{"compound": "Ca2MgTe3", "space_group": "R-3m", "system": "(01-15)-oriented surface", "method": "r2SCAN+rVV10", "surface energy per unit area [J/m2]": 0.5}
{"compound": "HfVNi2Cu2Al2", "space_group": "P-4m2", "method": "r2SCAN", "highest spin moment in any atom-centred sphere [Bohr magnetons]": 0.48}
{"compound": "In2Ga2PSb3", "space_group": "P3m1", "system": "biaxially strained by -0.8% in the (0001) plane", "method": "SevenNet-0 (machine-learned potential)", "volume [Å^3/atom]": 30}
{"compound": "Ca2LaS3", "space_group": "P-3m1", "method": "LDA (VWN)", "density of electronic states g(E) within roughly 0.2 eV on either side of the Fermi level [states/eV per atom]": 0.289}
{"compound": "GdS2Br2", "space_group": "P-1", "system": "recoil-free γ-ray resonance absorption by gadolinium-155", "method": "r2SCAN+rVV10", "Gd isomer shift relative to the SmPd3 source [mm/s]": 0.61, "gadolinium nuclear quadrupole coupling e²Qq [mm/s]": 2.18, "EFG Vzz (Gd) [×10²¹ V/m²]": 4.96, "quadrupole asymmetry parameter for gadolinium": 0.84}
{"compound": "Ba2MgAsP", "space_group": "Cmc21", "system": "negative charge carriers (e⁻)", "method": "r2SCAN+SOC", "(S²σ/τ)_max at room temperature [×10¹⁰ W/(m K² s)]": 4.8, "(S²σ/τ)_max at T = 600 K [×10¹⁰ W/(m K² s)]": 16, "(S²σ/τ)_max at T = 900 K [×10¹⁰ W/(m K² s)]": 30}
{"compound": "TiCo2Ir", "space_group": "P4/mmm", "method": "r2SCAN", "volume dependence of the magnetic moment, ∂ln m/∂ln V": 1.17, "inverse volume compressibility [GPa]": 212}
{"compound": "SrFeN2", "space_group": "P21/c", "system": "(110)-oriented surface, 8.8 Å thick", "method": "LDA", "work function φ [eV]": 1.8}